When MgGaAlS4 (I-4) is calculated with r2SCAN meta-GGA, the computed minimum direct energy gap is 3.72 eV.
We ran HSE06 hybrid DFT on cesium chlorochromate (Pnma) and found that its computed minimum direct energy gap is 4.41 eV and its computed band gap with SOC is 4.39 eV.
We ran HSE06 hybrid DFT on As3Ge3K (Pnma) and found that its computed minimum direct energy gap is 1.30 eV and its computed band gap with SOC is 1.16 eV.
When CuAu-ordered Ga2SbAs (P-4m2) is calculated with r2SCAN+rVV10, the computed minimum direct energy gap is 0.30 eV and the computed band gap with SOC is 0.12 eV. Measurements on GaAs0.5Sb0.5 (alloy, F-43m) find a band gap of 0.81 eV.
We ran CAM-B3LYP on CaMg2Bi2 (P-3m1) (on the r2SCAN+rVV10 structure) and found that its computed minimum direct energy gap is 3.34 eV.
We ran r2SCAN meta-GGA on CuPdF4 (Pc) and found that its computed minimum direct energy gap is 1.40 eV.
When Hg2Na2O4 (P-1) is calculated with HSE06 hybrid DFT, the computed minimum direct energy gap is 1.61 eV.
We ran r2SCAN+rVV10 on Ag2CdGeTeSe3 (Cm) and found that its computed minimum direct energy gap is 0.18 eV and its computed band gap with SOC is 0.13 eV.